{"formula": "RbCoAsF6", "sg": "P1", "xc": "r²SCAN+U", "number of electrons in occupied 4p states per As atom": 1.3, "occupied As 4p band center relative to the valence band maximum [eV]": -5.46, "number of electrons in occupied 2p states per F atom": 5.6, "occupied F 2p band center relative to the valence band maximum [eV]": -4.08}
{"formula": "CaF2", "sg": "Fm-3m", "case": "Na on Ca's site next to Y on Ca's site", "xc": "r2SCAN", "(0/1+) charge transition level above the VBM [eV]": -0.08}
{"formula": "sternbergite (AgFe2S3)", "sg": "Cmce", "xc": "r2SCAN", "n-type DOS effective mass [m0]": 1.4, "effective DOS Nc (T = 300 K) [cm⁻³]": 4.2e+19, "separation between the lowest conduction band and the next one of the same spin [eV]": 0.03, "effective mass of a hole (m*h) [m0]": 4.0, "m*_DOS,h [m0]": 3.5, "300 K effective density of valence-band states NV [cm⁻³]": 1.7e+20}
{"formula": "ScIn3GaN5", "sg": "Imm2", "case": "(100) surface plane, film thickness 3.4 Å", "xc": "r2SCAN", "remark": "doubtful: the cells may differ in a second way, such as a distortion that only some of them made, so their differences needn't come from the stated change", "surface IP [eV]": 4.9}
{"formula": "Cs4Cu3Ag", "sg": "Pmm2", "xc": "PET-OMAD-S (machine-learned potential)", "remark": "doubtful: it relaxed to a cell whose proportions differ from the given one's by over 8%", "formation energy per atom [eV per atom]": 0.3}
{"formula": "MgZrN2", "sg": "I41/amd", "xc": "r2SCAN", "highest principal lattice thermal conductivity (LTC) at 300 K from an r2SCAN phonon BTE calculation [W/(m·K)]": 13.10}
{"formula": "Re (10-10)/ML PbI2", "xc": "r²SCAN+rVV10", "rigid work of separation [J m⁻²]": 0.645, "vertical distance between the monolayer and the surface [Å]": 2.678, "contact work function [eV]": 4.873, "vacuum level shift on adding the 2D layer [eV]": -0.939}
{"formula": "CaLa2Ga3", "sg": "P4/mmm", "case": "+2.4% strain along [001], no Poisson relaxation", "xc": "PBEsol", "wavenumber of the lowest-lying optical phonon at the Brillouin zone centre (negative if imaginary) [cm⁻¹]": 56.02}
{"formula": "Ti4NiRu3", "sg": "Pmmm", "xc": "r2SCAN", "remark": "metallic, and in good metals electrons carry most of the heat", "B/G ratio": 2.16, "longitudinal sound velocity [km/s]": 6.49, "S-wave velocity VS [km/s]": 3.47, "mean acoustic wave velocity [km/s]": 3.88, "θ_Debye [K]": 476, "glass limit of κ_lat [W/(m·K)]": 1.3}
{"formula": "Sc3AsTe3", "sg": "P21/m", "case": "n-type carriers", "xc": "r²SCAN + spin-orbit coupling", "remark": "The undoped crystal's own electrons and holes change the coefficient by 10 μV/K or more up to 10²⁰ per cm³ at 300 K, up to 10²¹ at 600 K and up to 10²¹ at 900 K, and the second set's often at heavier doping and lower temperature too. Those values hang on the overlap, and on giving electrons and holes the same relaxation time. r2SCAN can close a real gap", "Seebeck coefficient α for a doping density of 1e+18/cm³ at 300 K [μV/K]": -7, "Seebeck coefficient α for a doping density of 1e+19/cm³ at 300 K [μV/K]": -8, "Seebeck coefficient α for a doping density of 1e+20/cm³ at 300 K [μV/K]": -15, "Seebeck coefficient α for a doping density of 1e+21/cm³ at 300 K [μV/K]": -13}
{"formula": "Rb2Si3B2O10", "sg": "Fdd2", "xc": "r2SCAN", "E_hull [meV/atom]": 0.0, "E_coh per atom [eV per atom]": 6.12, "mass density [g/cm³]": 3.28}
{"formula": "V2FeCo", "sg": "P4/mmm", "xc": "r2SCAN", "Js [T]": 0.30, "Fermi-level spin polarization [%]": -11}